Within HSE06, orthorhombic AgPS [Pnma] is found to have a unit-cell volume of 252.1 Å³ and a number of formula units Z of 4.

Within PBEsol, Li2Al2Se3Te [C2] is found to have a conventional cell volume of 390.4 Å³, a number of atoms in the cell of 16 and a volume per atom of 24.40 Å³.

Within r2SCAN, orthorhombic barium strontium cadmium chloride BaSrCdCl6 [Imm2] is found to have a unit cell volume (18 atoms) of 506.8 Å³.

Within r2SCAN, orthorhombic C5MnN2Si6 [Pnnm] is found to have a unit cell volume (Z = 4) of 585.2 Å³ and a volume per atom of 10.45 Å³.

Within r2SCAN, triclinic LaNaP4S12Sn2 [P1] is found to have a cell volume (Z = 1) of 467.8 Å³ and a volume per atom of 23.39 Å³.

Within r2SCAN, tetragonal potassium iridium boride KIr2B [P4/mmm] is found to have a unit cell volume (4 atoms) of 89.72 Å³.

monoclinic zirconium palladium sulfide ZrPdS4 [P2/m] was studied in rVV10, where its unit cell volume equals 125.6 Å³ and its number of formula units Z equals 1.

Within PBEsol, orthorhombic AgCuHgSe4Sn [Aem2] is found to have a volume of the unit cell of 829.4 Å³, a number of atoms in the cell of 32 and a volume per atom of 25.92 Å³.

monoclinic MgCu6Al2 intermetallic [C2/c] was studied in r2SCAN, where its volume of the unit cell (Z = 4) equals 462.2 Å³ and its volume per atom equals 12.84 Å³.

monoclinic cadmium magnesium telluride CdMg3Te4 [Pm] was studied in r²SCAN+D3(BJ), where its volume of the unit cell equals 268.4 Å³, its number of formula units Z equals 1 and its volume per atom equals 33.56 Å³.

Within LDA, CrHfAs2 [P-3m1] is found to have a cell volume V of 68.23 Å³, a number of formula units Z of 1 and a volume per atom of 17.06 Å³.

rhombohedral indium vanadium germanide InVGe2 [R3m] was studied in PBEsol, where its unit cell volume (hexagonal axes) equals 222.6 Å³ and its number of formula units Z equals 3.